Simulation summary

| Formula | Symmetry | Case | Method | Remark | Result |
|---|---|---|---|---|---|
| Ta3Os2 | Cmm2, no. 35 | (111) surface | r²SCAN | - | surface energy 3.09 J/m2 |
| UI2Br2 | C2/c | - | r2SCAN+rVV10 | - | quadrupole coupling size (Br) 77.3 MHz; highest NQR line (Br) 39.4 MHz |
| Cu2ZnGeTeS3 | Cm, no. 8 | - | r²SCAN | - | formation energy -0.44 eV/atom |
| Na2PtF6 | P321 | holes | HSE06+SOC | The holes are so heavy that they may hop rather than move in bands, which the calculation assumes | Seebeck coefficient at 300 K (doping 1e+18 per cm³) 804 μV/K; Seebeck coefficient at 300 K (doping 1e+19 per cm³) 605 μV/K; Seebeck coefficient at 300 K (doping 1e+20 per cm³) 406 μV/K; Seebeck coefficient at 300 K (doping 1e+21 per cm³) 201 μV/K |
| Ba2AuZn4Ge3 | P-4m2, no. 115 | - | r²SCAN | - | interband ε2 (0.5 eV) 41; interband ε2 (0.75 eV) 27; interband ε2 (1 eV) 31; interband ε2 (1.25 eV) 21; interband ε2 (1.5 eV) 16; interband ε2 (2 eV) 20 |
| SrNi3Rh4O12 | Im-3 | - | r2SCAN+U | - | field gradient's asymmetry (Rh) 0.00; field gradient Vzz (O) -10.2 ×10²¹ V/m²; field gradient's asymmetry (O) 0.73; quadrupole coupling size (O) 6.30 MHz; highest NQR line (O) 1.74 MHz |
| YBiSe3 | R3m, no. 160 | - | r2SCAN+rVV10 and r2SCAN | - | electron Frohlich coupling 1.08; electron polaron binding 21 meV; electron polaron mass 0.43 m_e; hole Frohlich coupling 2.09; hole polaron binding 41 meV; mean longitudinal polar phonon 19 meV |
| L12 TiPd3 | Pm-3m | -1.5% biaxial strain in the (111) plane | r2SCAN+rVV10 | doubtful: the average over energy may be far from the value at the Fermi level itself, and can even change the other way | density of states within about 0.2 eV of the Fermi level 0.459 states/eV per atom |
| Nd4GaSbS9 | Aea2, no. 41 | - | HSE06 | 4f levels left out | calculated least direct gap 3.10 eV; calculated band gap with spin-orbit coupling 3.00 eV; calculated least direct gap with spin-orbit coupling 3.05 eV |
| TbRu2P2 | I4/mmm, no. 139 | - | r²SCAN | - | plasma frequency 4.34 eV; rms Fermi velocity 5.43 ×10⁵ m/s; resistivity times mean free path 15.8 ×10⁻¹⁶ Ω m²; lowest plasma frequency 3.73 eV; highest plasma frequency 5.35 eV; resistivity times mean free path along best axis 11.3 ×10⁻¹⁶ Ω m² |
| Heusler Ru2TiGa | - | - | r²SCAN | - | states at the Fermi level 0.79 per eV per atom |
| SrIr2O5 | P-1, no. 2 | - | r2SCAN+rVV10 | - | formation energy -1.46 eV/atom |
| La2Ir3GaSi4 | P-4m2 | at 3 GPa | PBEsol | - | density of states within about 0.2 eV of the Fermi level 0.638 states/eV per atom |
| HfTi2Pd4Sb4 | I-42m, no. 121 | - | r²SCAN | signs depend on the cell's orientation | piezoelectric stress coefficient (e14) -0.09 C/m²; piezoelectric stress coefficient (e36) -0.05 C/m² |
| BaCaMgAsP | Cmc21, no. 36 | - | HSE06+SOC | - | undoped Seebeck coefficient with scattering by density of states (600 K) -538 μV/K; undoped Seebeck coefficient with scattering by density of states (900 K) -430 μV/K |
| Cu2PtMoO6 | P2/c, no. 13 | no spin | r²SCAN | - | formation energy -1.13 eV/atom |
| NaBa2IrO6 | Fm-3m, no. 225 | - | r²SCAN | - | net magnetic moment 0.00 μB/atom |
| BiInTeS2 | P21/m, no. 11 | Ni_In | r2SCAN+rVV10 with HSE06 band edges | further charges may be stable | zero phonon line (electron capture at charge 0) 0.99 eV; relaxation energy (electron capture at charge 0) 0.68 eV; mean phonon energy (electron capture at charge 0) 28 meV; lower bound on the Huang Rhys factor (electron capture at charge 0) 24.5; classical barrier to nonradiative capture (electron capture at charge 0) 0.04 eV |
| La6CoIr2Pd | R3, no. 146 | - | r²SCAN | - | colour CIELAB (L*) 75; colour CIELAB (a*) -1; colour CIELAB (b*) 1; colour CIELAB (C*) 2 |
| Y3Ag8 | C2/m, no. 12 | - | r²SCAN | - | electrons per atom (filled shells, Y 4d) 2.3; band centre from the Fermi level (filled shells, Y 4d) -2.38 eV; electrons per atom (filled shells, Ag 4d) 9.8; band centre from the Fermi level (filled shells, Ag 4d) -5.17 eV |
| K2SnH6 | P-3m1, no. 164 | - | LDA | - | elastic constant C13 13.55 GPa; elastic constant C33 42.47 GPa; elastic constant C44 16.47 GPa; Poisson's ratio (Hill average) 0.230; longitudinal speed of sound in a polycrystal 4.085 km/s; transverse speed of sound in a polycrystal 2.419 km/s |
| Ca3GaAs3 | Pnma, no. 62 | at 600 K | r²SCAN | - | lattice thermal conductivity (a) 0.90 W/(m K); lattice thermal conductivity (b) 1.6 W/(m K); lattice thermal conductivity (c) 0.77 W/(m K) |
| Mg2Si | Fm-3m | +2.4% uniaxial strain along [111] | optB88-vdW | - | lowest optical phonon at the zone centre (negative if imaginary) 246.1 cm⁻¹ |
| Sc4TiN5 | I4/m, no. 87 | double counting: following, bands: r2scan, kelvin: 600, wavelength: 633 | r2SCAN+DMFT at 600 K with no U on the anions, paramagnetic, from the conductivity under 0.5 eV | - | plasma energy of the conductivity under 0.5 eV by DMFT 4.17 eV |